First-principles data

* Ca₅V₃O₁₂ (No. 62): r²SCAN+U volume 14.1 Å³/atom
* Ga₂Al₄N₅As (No. 156): r2SCAN theoretical band gap 0.00 eV
* Ti2Ni2Pd (P4/mbm): r2SCAN quadrupole coupling size (Ni) 27.6 MHz, highest NQR line (Ni) 13.8 MHz, field gradient Vzz (Pd) 6.20 ×10²¹ V/m², field gradient's asymmetry (Pd) 0.00, quadrupole coupling size (Pd) 98.9 MHz, highest NQR line (Pd) 29.7 MHz
* ordered SrMg₀.₅Zn₁.₅ (No. 44): r2SCAN elastic constant (C44) 16.7 GPa, elastic constant (C55) 14.4 GPa, elastic constant (C66) 18.5 GPa